Calculated properties

The neutral O vacancy (next to 2 Ru and 1 W) in WRuO4 (#65) (relative to the pure elements, supercell of 24 atoms) was studied in LDA (remark: doubtful: it includes the strain energy of another functional's geometry), where its E_form equals 5.10 eV.
Within r²SCAN, Li4Al3Si3O12Cl (#218) (remark: signs depend on the cell's orientation) is found to have a piezoelectric constant e14 of 0.21 C m⁻².
Within HSE06, a Se substitutional on Sb in Ti2Ni2GaSb (#122) (remark: further charges may be stable) is found to have a donor level (+1/0) above E_v of 0.70 eV and a donor ionization energy (+1/0) of 0.01 eV.
Within r²SCAN, Pt3Si4 (#12) is found to have a Pt-5d N(E_F) per eV per Pt atom of 0.19 and a Si-3p N(E_F) per eV per Si atom of 0.26.
Ba3In8Ge3 (Immm) was studied in r²SCAN, where its perceptual lightness L* equals 84, its redness (a*) equals 0.00, its colour coordinate b* equals 0.00 and its chroma C* equals 0.00.
La2NiIr (#38) was studied in r²SCAN, where its V_zz(Ni) equals 4.25 ×10²¹ V/m², its electric field gradient asymmetry η at the nickel nucleus equals 0.17, its abs(C_Q) for Ni equals 16.7 MHz and its frequency of the uppermost Ni NQR line equals 8.37 MHz.
Within r²SCAN, Fe2Co5Si (#55) is found to have a stiffness matrix element C11 of 427 GPa, a stiffness matrix element C12 of 91.5 GPa, a stiffness matrix element C13 of 117 GPa, a stiffness matrix element C22 of 366 GPa, a stiffness matrix element C23 of 140 GPa and a stiffness matrix element C33 of 313 GPa.
a-Ge0.26Te0.67Se0.07 was studied in r2SCAN+rVV10 (remark: a learned potential made the glass), where its material density equals 5.36 g/cm^3.
HfCoAs (F-43m) was studied in r²SCAN, where its first-order pressure coefficient of the electronic gap equals 5.2 meV/GPa, its calculated volume deformation potential of the band gap a_V equals -0.88 eV, its calculated a_V (lowest direct gap) equals -4.59 eV and its B equals 171 GPa.
LiMn2F7 (#15) was studied in r2SCAN+U, where its calculated direct band gap equals 1.65 eV.
La2NiAu3Ga4 (P-4m2) was studied in r²SCAN, where its shortest Au–Ga bond length equals 2.52 Å, its shortest Ni–Ga bond length equals 2.52 Å and its shortest La–Au bond length equals 3.34 Å.
Cd4HgSeTe4 (I-4) was studied in HSE06, where its softest optical mode frequency at q = 0 (negative if unstable) equals 35.21 cm⁻¹.
C14H9ClN2 (#4) was studied in r2SCAN+rVV10 shifted to the HSE06 gap, where its photon energy hν at the 1 per micron onset of direct absorption equals 3.36 eV, its calculated blueshift of the absorption onset from the bandgap equals 0.09 eV, its photon energy hν at the 10 per micron onset of direct absorption equals 3.36 eV, its coefficient of direct absorption for 589 nm light equals 0.00 per μm and its limiting efficiency of a 0.5-micrometre-thick solar cell based on the direct absorption spectrum equals 1.9 %.
Ba2Cu2AlF11 (#145) was studied in r²SCAN, where its V/N equals 13.6 Å3/atom.
Within rev-vdW-DF2, CdGe3Zn2O6 (Cmm2) is found to have an E_form of -1.10 eV/atom.
Within r²SCAN, Th4P3 (#221) is found to have a V/N of 27.8 Å3/atom.
C12H11Br2NO2 (P-1) was studied in r2SCAN with spin–orbit coupling, where its spin-splitting energy ΔE (VB) equals 0.00 meV, its valence-band spin-splitting coefficient α equals 0.00 eV Å, its spin-splitting energy ΔE (CB) equals 0.00 meV and its conduction-band spin-splitting coefficient α equals 0.00 eV Å.
The (010) surface of Hf3Ti2C2N3 (Imm2) (8.9 Å film) was studied in r2SCAN+SOC (remark: doubtful), where its near-Fermi-level density of states (DOS, window half-width ≈ 0.2 eV) equals 0.237 states/eV per atom.
Within PET-OMat-S (machine-learned potential), Ir2RhPt (#25) is found to have a softest optical mode frequency at q = 0 (negative if unstable) of 97.22 cm⁻¹.
Within r²SCAN, Ac5Rh2O12 (C2/m) is found to have a D_calc of 8.06 g/cm^3, an energy above the convex hull of competing phases of -15 meV per atom and a crystal binding energy relative to isolated atoms of 6.04 eV/atom.
Within PBEsol+D3, Ba3Sn5 (#63) (+2% (001) biaxial strain) is found to have a calculated VBM–CBM gap of 0.00 eV.
Within r²SCAN, V6RhIr (#200) is found to have an interband ε_2 at 0.5 eV of 77, an interband ε_2 at 0.75 eV of 94, an interband ε_2 at 1 eV of 53, an interband ε_2 at 1.25 eV of 52, an interband ε_2 at 1.5 eV of 56 and an interband ε_2 at 2 eV of 40.
ReIr5 (#65) was studied in r²SCAN (remark: without LO-TO splitting), where its top zone-centre optical mode equals 207 cm⁻¹.
Ti6MnRh5 (#65) was studied in r²SCAN, where its magnetic ordering (Curie) temperature equals 40 K, its magnetic ordering temperature in the mean-field approximation equals 63 K, its Weiss temperature θ_W equals 63 K and its magnon bandwidth equals 159 meV.